Computed values

Q: What does HSE06+SOC give for electrons in LuB2C2 [P4/mbm]?
A: The thermoelectric power at 600 K and a carrier density of 1e+18 cm⁻³ is -8 μV K⁻¹, the thermoelectric power at 600 K and a carrier density of 1e+19 cm⁻³ is -8 μV K⁻¹, the thermoelectric power at 600 K and a carrier density of 1e+20 cm⁻³ is -8 μV K⁻¹ and the thermoelectric power at 600 K and a carrier density of 1e+21 cm⁻³ is -7 μV K⁻¹.

Task: estimate the r2SCAN+SOC result for electron transport in Pt3Ca2O8 [R-3m].
Answer: thermoelectric power at 600 K and a carrier density of 1e+18 cm⁻³ -762 μV K⁻¹, thermoelectric power at 600 K and a carrier density of 1e+19 cm⁻³ -564 μV K⁻¹, thermoelectric power at 600 K and a carrier density of 1e+20 cm⁻³ -365 μV K⁻¹ and thermoelectric power at 600 K and a carrier density of 1e+21 cm⁻³ -165 μV K⁻¹

Task: estimate the r2SCAN+SOC result for p-type conduction in ZnBaSi [P63/mmc] (remark: The undoped crystal's own electrons and holes change the coefficient by 10 μV/K or more up to 10²¹ per cm³ at 300 K, up to 10²¹ at 600 K and up to 10²¹ at 900 K, and the second set's often at heavier doping and lower temperature too. Those values, of which some even have their sign reversed, hang on the overlap, and on giving electrons and holes the same relaxation time. r2SCAN can close a real gap. HSE06 gives these bands no gap).
Answer: thermoelectric power at 600 K and a carrier density of 1e+18 cm⁻³ -2 μV K⁻¹, thermoelectric power at 600 K and a carrier density of 1e+19 cm⁻³ -1 μV K⁻¹, thermoelectric power at 600 K and a carrier density of 1e+20 cm⁻³ -1 μV K⁻¹ and thermoelectric power at 600 K and a carrier density of 1e+21 cm⁻³ 11 μV K⁻¹

Q: What does r2SCAN+SOC give for electrons in C2H10Li2N2O8S2 [C2/c]?
A: The thermoelectric power at 600 K and a carrier density of 1e+18 cm⁻³ is -598 μV K⁻¹, the thermoelectric power at 600 K and a carrier density of 1e+19 cm⁻³ is -400 μV K⁻¹, the thermoelectric power at 600 K and a carrier density of 1e+20 cm⁻³ is -206 μV K⁻¹ and the thermoelectric power at 600 K and a carrier density of 1e+21 cm⁻³ is -55 μV K⁻¹.

Q: What does HSE06+SOC give for p-type conduction in MgBiTeO6 [P-31c]?
A: The thermoelectric power at 600 K and a carrier density of 1e+18 cm⁻³ is 6 μV K⁻¹, the thermoelectric power at 600 K and a carrier density of 1e+19 cm⁻³ is 6 μV K⁻¹, the thermoelectric power at 600 K and a carrier density of 1e+20 cm⁻³ is 7 μV K⁻¹ and the thermoelectric power at 600 K and a carrier density of 1e+21 cm⁻³ is 20 μV K⁻¹.

Task: estimate the r2SCAN+SOC result for p-type conduction in NbSiAs [P4/nmm] (remark: The undoped crystal's own electrons and holes change the coefficient by 10 μV/K or more up to 10²¹ per cm³ at 300 K, up to 10²¹ at 600 K and up to 10²¹ at 900 K, and the second set's often at heavier doping and lower temperature too. Those values, of which some even have their sign reversed, hang on the overlap, and on giving electrons and holes the same relaxation time. r2SCAN can close a real gap. HSE06 gives these bands no gap).
Answer: thermoelectric power at 600 K and a carrier density of 1e+18 cm⁻³ -6 μV K⁻¹, thermoelectric power at 600 K and a carrier density of 1e+19 cm⁻³ -5 μV K⁻¹, thermoelectric power at 600 K and a carrier density of 1e+20 cm⁻³ -2 μV K⁻¹ and thermoelectric power at 600 K and a carrier density of 1e+21 cm⁻³ 18 μV K⁻¹

Q: What does r2SCAN+SOC give for electron transport in chalcopyrite silver aluminum diselenide?
A: The thermoelectric power at 600 K and a carrier density of 1e+18 cm⁻³ is -355 μV K⁻¹, the thermoelectric power at 600 K and a carrier density of 1e+19 cm⁻³ is -171 μV K⁻¹ and the thermoelectric power at 600 K and a carrier density of 1e+20 cm⁻³ is -53 μV K⁻¹.

Task: estimate the r2SCAN+SOC result for electron transport in wurtzite indium monoarsenide [P63mc] (remark: The undoped crystal's own electrons and holes change the coefficient by 10 μV/K or more up to 10¹⁸ per cm³ at 600 K and up to 10¹⁸ at 900 K, and the second set's often at heavier doping and lower temperature too. Those values hang on the gap, and on giving electrons and holes the same relaxation time. r2SCAN usually makes a gap too narrow. HSE06 gives these bands a gap of 0.36 eV).
Answer: thermoelectric power at 600 K and a carrier density of 1e+18 cm⁻³ -120 μV K⁻¹ and thermoelectric power at 600 K and a carrier density of 1e+19 cm⁻³ -64 μV K⁻¹